Task: estimate the SevenNet-0 (machine-learned potential) result for OsMnSn$_{4}$ (I422).
Answer: unit cell volume 244.9 Å³ and number of formula units Z 2

Task: estimate the r2SCAN+D3(BJ)-ATM result for In$_{4}$Se$_{3}$S (R3m).
Answer: conventional cell volume (hexagonal axes) 694.1 Å³ and number of atoms in the cell 24

Q: What does MACE-MPA-0 (machine-learned potential) give for Ag$_{3}$InSnBi (R3) (remark: doubtful)?
A: The volume of the unit cell (hexagonal axes) is 422.8 Å³ and the number of atoms in the cell is 18.

Q: What does GGA-PBEsol give for Sr2ZrSnO6 (C2/m)?
A: The unit-cell volume (Z = 2) is 269.3 Å³.

Task: estimate the r²SCAN result for RhCu (P3m1).
Answer: unit cell volume 51.27 Å³ and number of atoms in the cell 4

Task: estimate the r2SCAN+rVV10 result for Li$_{4}$TeI$_{2}$ (P-3m1).
Answer: cell volume V (Z = 1) 190.7 Å³

Q: What does HSE06+D3 give for B2 NiGa (Pm-3m)?
A: The unit cell volume (2 atoms) is 22.92 Å³.

Q: What does PET-MAD-S 1.6 (machine-learned potential) give for SnPb2S2I2 (C2/m)?
A: The cell volume V (14 atoms) is 487.1 Å³.